Ni4Cu3Ge (Pmma) / r2SCAN meta-GGA / plasma frequency 4.26 eV / rms Fermi velocity 4.05 ×10⁵ m/s / resistivity times mean free path 11.4 ×10⁻¹⁶ Ω m² / lowest plasma frequency 4.01 eV / highest plasma frequency 4.49 eV / resistivity times mean free path along best axis 10.1 ×10⁻¹⁶ Ω m²
Sr3Cu4Al2 (C2/m) / r2SCAN meta-GGA (remark: metallic, and in good metals electrons carry most of the heat) / bulk over shear modulus 1.82 / longitudinal sound speed 4.00 km/s / transverse sound speed 2.25 km/s / mean sound speed 2.50 km/s / Debye temperature 263 K / minimum lattice thermal conductivity 0.59 W/(m K)